First-principles data

crystal	symmetry	method	remark	result
Na3LiZr2Se6	C2/m	r2SCAN	-	theoretical minimum vertical gap between the valence and conduction bands 1.72 eV
BeCdTe₂	P4̄m2	r2SCAN+rVV10	-	theoretical band gap 1.91 eV
Mn₄MgO₈	R3̄m	r2SCAN+U	-	dE_g/dP -7.5 meV/GPa; theoretical band gap volume deformation potential 0.73 eV; theoretical direct-gap volume deformation potential aV 0.71 eV; logarithmic derivative of the magnetic moment with respect to volume 0.33; bulk modulus 96.9 GPa
CsReP₂O₈	P3̄	r2SCAN	-	me* 3.90 m_e
Yb₂EuSbBr₃	P4/mmm	r2SCAN+rVV10	-	reflectance at a wavelength of 450 nm 20 %; reflectance at a wavelength of 550 nm 21 %; reflectance at a wavelength of 633 nm 19 %; reflectance at a wavelength of 650 nm 19 %
WP₂O₇	Pa3̄	r2SCAN+U	-	zz component of the W electric-field-gradient tensor in its principal axis system 31.6 ×10²¹ V/m²; tungsten electric field gradient (EFG) asymmetry parameter 0.07; zz component of the P electric-field-gradient tensor in its principal axis system 4.90 ×10²¹ V/m²; phosphorus electric field gradient (EFG) asymmetry parameter 0.00
C₂H₃MnN₉O	P2₁/c	r2SCAN+rVV10	-	zz component of the Mn electric-field-gradient tensor in its principal axis system -2.64 ×10²¹ V/m²; manganese electric field gradient (EFG) asymmetry parameter 0.53; Mn quadrupolar coupling constant CQ (absolute value) 21.1 MHz; highest nuclear quadrupole resonance frequency of manganese 6.02 MHz; zz component of the O electric-field-gradient tensor in its principal axis system -11.7 ×10²¹ V/m²; oxygen electric field gradient (EFG) asymmetry parameter 0.82
ordered Mg₀.₇₅Zn₀.₂₅S	P4̄3m	G0W0 with spin-orbit coupling	-	theoretical band gap 4.93 eV
Nd4FeOS6	P63mc	r2SCAN shifted to the HSE06 gap	4f levels left out	theoretical absorption onset relative to the band gap 0.10 eV; absorption threshold for vertical transitions at α = 10 μm⁻¹ 2.74 eV; direct absorption coefficient at 589 nm 0.00 per μm; limiting efficiency of a 0.5-micrometre-thick solar cell based on the direct absorption spectrum 6.5 %
MnCoP₂O₇	P1	r2SCAN+U	-	vibrational free energy F_vib at T = 50 K 89 meV/atom; vibrational free energy F_vib at T = 100 K 88 meV/atom; vibrational free energy F_vib at T = 200 K 80 meV/atom; vibrational free energy F_vib at T = 298 K 65 meV/atom; vibrational free energy F_vib at T = 600 K -11 meV/atom; vibrational free energy F_vib at T = 1000 K -163 meV/atom
BiLaCa₂N	P4/mmm	r2SCAN+rVV10	-	volume 24.4 Å³ per atom
K₂WO₉P₂	C2/c	r2SCAN	-	electron m* at 7° relative to [101] 46 m_e